DFT results

crystal & symmetry & functional & magnetic moment per formula unit [μB] \\
\hline
quaternary Heusler SnNiCoMn & - & DFT-r2SCAN & 5.97 \\
Hf2N (dihafnium nitride) & P42/mnm & DFT-r2SCAN & 0.00 \\